{"compound": "intermetallic WNi₄Ru", "space_group": "F-43m", "method": "r²SCAN", "dNN(Ni–Ni) [Å]": 2.30, "Ni–Ru nearest-neighbor distance [Å]": 2.71, "W–Ni nearest-neighbor distance [Å]": 2.71}
{"compound": "N₁₂Rb₇Se", "space_group": "R-3", "method": "r²SCAN", "dNN(N–N) [Å]": 1.16, "Rb–N nearest-neighbor distance [Å]": 2.97, "Rb–Se nearest-neighbor distance [Å]": 3.36}
{"compound": "AcH₂O₆Pu", "space_group": "P-1", "method": "r²SCAN", "O–H nearest-neighbor distance [Å]": 0.98, "Pu–O nearest-neighbor distance [Å]": 1.83, "Ac–O nearest-neighbor distance [Å]": 2.62}
{"compound": "intermetallic Hf₂Co₃Cu₄", "space_group": "Fmmm", "method": "r²SCAN", "dNN(Co–Co) [Å]": 2.33, "dNN(Cu–Cu) [Å]": 2.38, "Hf–Cu nearest-neighbor distance [Å]": 2.75}
{"compound": "Cu₂TaS₄ (copper tantalum sulfide)", "space_group": "P-42m", "method": "r2SCAN+rVV10", "Ta–S nearest-neighbor distance [Å]": 2.29, "Cu–S nearest-neighbor distance [Å]": 2.30}
{"compound": "TlAgFe₂Br₈ (thallium silver iron bromide)", "space_group": "C2/m", "method": "r2SCAN+U+rVV10", "Fe–Br nearest-neighbor distance [Å]": 2.34, "Ag–Br nearest-neighbor distance [Å]": 2.76, "Tl–Br nearest-neighbor distance [Å]": 3.31}
{"compound": "Br₁₂Pr₇Si", "space_group": "R-3", "method": "r2SCAN+rVV10", "Pr–Si nearest-neighbor distance [Å]": 2.81, "Pr–Br nearest-neighbor distance [Å]": 2.97}
{"compound": "Y₄Ir₂InGe₄ (yttrium iridium indium germanide)", "space_group": "C2/m", "method": "r²SCAN", "Ir–Ge nearest-neighbor distance [Å]": 2.49, "In–Ge nearest-neighbor distance [Å]": 2.85, "Y–Ge nearest-neighbor distance [Å]": 2.93}
{"compound": "GeO2", "space_group": "Ima2", "method": "r²SCAN", "Ge–O nearest-neighbor distance [Å]": 1.73}
{"compound": "K₂OSe₂Ti", "space_group": "C2/m", "method": "r2SCAN+rVV10", "Ti–O nearest-neighbor distance [Å]": 1.85, "Ti–Se nearest-neighbor distance [Å]": 2.35, "K–Se nearest-neighbor distance [Å]": 3.21}
{"compound": "La₃CuGe (lanthanum copper germanide)", "space_group": "C2/m", "method": "r²SCAN", "dNN(Cu–Cu) [Å]": 2.60, "La–Cu nearest-neighbor distance [Å]": 2.85, "La–Ge nearest-neighbor distance [Å]": 3.14, "dNN(La–La) [Å]": 3.18}
{"compound": "intermetallic Ni₄Pt₃", "space_group": "I4/mmm", "method": "r²SCAN", "dNN(Ni–Ni) [Å]": 2.43, "Ni–Pt nearest-neighbor distance [Å]": 2.60}
{"compound": "Ba3FeIr2O9", "space_group": "P63/mmc", "method": "r2SCAN+U", "Ir–O nearest-neighbor distance [Å]": 1.97, "Fe–O nearest-neighbor distance [Å]": 2.02, "Ba–O nearest-neighbor distance [Å]": 2.87}
{"compound": "intermetallic YbZnIn", "space_group": "P6₃/mmc", "method": "r²SCAN", "Zn–In nearest-neighbor distance [Å]": 2.71, "Yb–Zn nearest-neighbor distance [Å]": 3.24}
{"compound": "Rb8Rh3O8", "space_group": "C2/m", "method": "r2SCAN+rVV10", "Rh–O nearest-neighbor distance [Å]": 1.81, "Rb–O nearest-neighbor distance [Å]": 2.76}
{"compound": "intermetallic HfPdAuIn", "space_group": "F-43m", "method": "r²SCAN", "Hf–Au nearest-neighbor distance [Å]": 2.87, "Hf–Pd nearest-neighbor distance [Å]": 2.87, "Pd–In nearest-neighbor distance [Å]": 2.87}